DFT results

the calcium indium oxide CaIn2O2 (space group P21/c) was studied in r2SCAN meta-GGA, where its unit cell volume equals 1410 Å³, its number of atoms in the cell equals 80 and its volume per atom equals 17.62 Å³.

MoPt2Se5Te (space group Cm) was studied in r2SCAN+rVV10, where its conventional cell volume equals 417.5 Å³, its number of atoms in the cell equals 18 and its volume per atom equals 23.19 Å³.

Within PET-MAD-S 1.6 (machine-learned potential), MgCdS2 (space group Pm) is found to have a conventional cell volume of 204.8 Å³ and a number of formula units Z of 2.

Within HSE06 hybrid DFT, the lanthanum magnesium zinc nitride La2MgZnN (space group P4/mmm) is found to have a unit cell volume (Z = 1) of 113.8 Å³.